First-principles data

r²SCAN gives cubic LiPd2Sn (Fm-3m) a bulk modulus B0 of 120 GPa. r²SCAN predicts that tetragonal RbHI2 (I4/mcm) has a bulk modulus B0 of 10 GPa. r²SCAN gives hexagonal Ta3In2C2 (P63/mmc) a bulk modulus B0 of 172 GPa. PBEsol predicts that tetragonal Zr2As (I4/mmm) has a bulk modulus B0 of 135 GPa.